K5CuSb2 [R-3m] was studied in DFT-r2SCAN, where its unit-cell volume (hexagonal axes, Z = 3) equals 858.8 Å³.
tetragonal Ni6IrPt [P4/mmm, no. 123] was studied in DFT-r2SCAN, where its cell volume V (Z = 1) equals 94.18 Å³.
monoclinic ordered Sn1.5Si3.5C [Cm, no. 8] was studied in PET-OMat-S (machine-learned potential), where its unit cell volume equals 451.7 Å³ and its number of atoms in the cell equals 24.
Within DFT-PBEsol, trigonal Cd5ZnS3Se3 [P3m1, no. 156] is found to have a cell volume of 304.6 Å³ and a number of formula units Z of 1.
Within PET-OMat-S (machine-learned potential), rhombohedral IrPt2Sn4 [R-3m, no. 166] is found to have a volume of the unit cell (hexagonal axes) of 454.0 Å³ and a number of atoms in the cell of 21.
Within DFT-r2SCAN, rhombohedral In5PAs4 [R3m, no. 160] is found to have a volume of the conventional unit cell (hexagonal axes) of 837.9 Å³ and a number of formula units Z of 3.
Within DFT-r2SCAN, CrCl2 [P4/mbm] is found to have a cell volume V (Z = 2) of 172.6 Å³ and a volume per atom of 28.76 Å³.
Within r2SCAN+U, tetragonal BaAcFeO4 [I4mm, no. 107] is found to have a unit-cell volume of 209.4 Å³ and a number of atoms in the cell of 14.